Computed values

Co2Sc2Ge in #71 by r2SCAN + spin-orbit coupling => orbital moments (spins along b, Co) 0.053 μB
CuFeY2 in #38 by r2SCAN + spin-orbit coupling => orbital moments (spins along c, Cu) 0.006 μB, orbital moments (spins along b, Cu) 0.009 μB
Ti3V2Ga3 in Immm by r2SCAN + spin-orbit coupling => orbital moments (spins along c, V) -0.016 μB, orbital moments (spins along a, V) -0.017 μB
GdKFr2Cl6 in #225 by r2SCAN + spin-orbit coupling => orbital moments (spins along a, Gd) 0.013 μB